Calculated properties

Pb₂FeNbO₆ in P4/mmm, No. 123 by DFT (PBEsol) => volume of the unit cell (Z = 1) 124.8 Å³
Ba2CuTe3 in P-6 by DFT (PBEsol) => volume of the conventional unit cell (6 atoms) 281.3 Å³, volume per atom 46.88 Å³
Sn4Ge3C in P-43m by DFT (PBE) => unit-cell volume 207.9 Å³, number of atoms in the cell 8
GaSbS in Pbam, No. 55 by r2SCAN+rVV10 => cell volume (Z = 8) 624.2 Å³
Ba₂₄Zr₅RuO₃₆ in P-3, No. 147 by r2SCAN meta-GGA => volume of the conventional unit cell (66 atoms) 1203 Å³
BaPb₂Te₃ in P-3m1, No. 164 by DFT (PBEsol) => conventional cell volume (Z = 1) 216.8 Å³
CsLiZnF6 in P312 by r2SCAN meta-GGA => unit cell volume 148.0 Å³, number of formula units Z 1
Mg₂Sc₂Li in I4/mmm, No. 139 by DFT (PBEsol) => unit cell volume 217.0 Å³, number of atoms in the cell 10
NaYFe₂O₄ in C2/m, No. 12 by r2SCAN+U => unit cell volume 210.1 Å³, number of formula units Z 2, volume per atom 13.13 Å³
Sn₂S₃Te in R-3m, No. 166 by DFT (PBEsol) => unit cell volume (hexagonal axes) 917.6 Å³, number of formula units Z 6
CuZr in Cm, No. 8 by DFT (PBE) => cell volume (Z = 8) 282.7 Å³
BaTeO₃ in P2₁/m, No. 11 by DFT (PBEsol) => unit cell volume (Z = 2) 182.6 Å³
InGaAl₄Sb₆ in Cm, No. 8 by PET-OMAD-S (machine-learned potential) => volume of the unit cell 716.7 Å³, number of formula units Z 2, volume per atom 29.86 Å³
Mg₃CuO₄ in Pm-3m, No. 221 by DFT (PBE) => unit cell volume (Z = 1) 76.47 Å³
Zr₂CuSe₄ in Fd-3m, No. 227 by DFT (PBEsol) => unit cell volume 1256 Å³, number of formula units Z 8
Ge3SiC4 in Pm by DFT (PBEsol) => volume of the conventional unit cell 95.83 Å³, number of atoms in the cell 8
Cs₄Sn₃PbSb₄ in P3m1, No. 156 by SevenNet-0 (machine-learned potential) => unit cell volume 521.5 Å³, number of atoms in the cell 12
K3YV2O8 in P-3m1 by PET-MAD-S 1.6+D3(BJ) (machine-learned potential) => unit cell volume 223.9 Å³, number of atoms in the cell 14
Na₆U₂Mo₄O₂₁ in P-1, No. 2 by r2SCAN meta-GGA => unit cell volume 466.0 Å³, number of atoms in the cell 33, volume per atom 14.12 Å³
Cs₂SnBr₂Cl₄ in I4/mmm, No. 139 by PET-OMat-S (machine-learned potential) => unit cell volume (Z = 2) 654.9 Å³
Ti3MoN2 in Imm2 by DFT (PBEsol) => conventional cell volume 146.3 Å³, number of atoms in the cell 12
Y₄HfZr₂O₁₂ in P-1, No. 2 by SevenNet-l3i5+D3(BJ) (machine-learned potential) => unit cell volume 253.1 Å³, number of atoms in the cell 19
Rb₂NbBr₄Cl₂ in I4/mmm, No. 139 by r2SCAN+rVV10 => volume of the conventional unit cell 553.5 Å³, number of formula units Z 2
BaPb₂IF₅ in P4/nmm, No. 129 by r2SCAN meta-GGA => unit-cell volume (Z = 2) 366.1 Å³